* orthorhombic Cl1 F3 Sn2 (Cmcm): DFT-r2SCAN (remark: doubtful: two programs disagree under PBEsol) unit cell volume (24 atoms) 505.6 Å³
* orthorhombic Ba2 Bi1 In1 Se5 (Cmc2_1): DFT-r2SCAN unit-cell volume 1119 Å³, number of formula units Z 4
* LuRu (Pm-3m): PET-OMAD-S (machine-learned potential) volume of the unit cell 35.51 Å³, number of formula units Z 1
* trigonal As2 B2 Ga1 N1 (P3m1): DFT-r2SCAN volume of the unit cell 78.55 Å³, number of atoms in the cell 6